Formula  Symmetry  System  Method  Result
ordered TlLiSe0.5Te0.5  No. 99  same cell size and shape as K2Li2SeTe  PBEsol  computed minimum direct band gap 1.442 eV
Ba2GaSnAs  No. 11  holes  HSE06 with spin–orbit coupling  max. power factor/τ (T = 300 K) 4.2 ×10¹⁰ W/(m K² s); max. power factor/τ (T = 600 K) 11 ×10¹⁰ W/(m K² s); max. power factor/τ (T = 900 K) 16 ×10¹⁰ W/(m K² s)
ScInS2  No. 166  -  optB88-vdW  lowest ω_opt(Γ) (< 0 if imaginary) 49.60 1/cm
Ti3Nb3Si2  No. 155  -  r²SCAN  bulk elastic modulus 160 GPa